According to r²SCAN, rhombohedral Sr3WO6 (R-3, #148) has a conventional cell volume (hexagonal axes, 30 atoms) of 447.9 Å³.
At the HSE06+D3 level, monoclinic BTe2O4F3 (Pc, #7) shows a unit-cell volume of 285.2 Å³ and a number of formula units Z of 2.
According to r²SCAN, rhombohedral La3Ir8In (R3m, #160) has a unit-cell volume (hexagonal axes) of 671.0 Å³ and a number of atoms in the cell of 36.
At the LDA level, tetragonal NaLiPbGeS4 (I-4, #82) shows a unit cell volume (Z = 2) of 331.9 Å³.